Calculated properties

r2SCAN gives monoclinic Ca1 Ge2 Ir1 Y1 (C2/m, #12) a B_0 of 89 GPa.
r2SCAN predicts that hexagonal Al3 Au2 Rh1 Zr3 (P-62m, #189) has a mean atomic volume of 18.1 Å³/atom.